First-principles data

r2SCAN+rVV10 predicts that rhombohedral Y₂SbS [R-3m] has a total DOS at the Fermi energy calculated with SOC of 0.39 per eV per atom.

r2SCAN with HSE06 band edges gives Cl on F's site in Rb2PdF6 [Fm-3m] (in the growth that favours it most) an energy of defect formation with the Fermi level at the gap centre of 0.71 eV.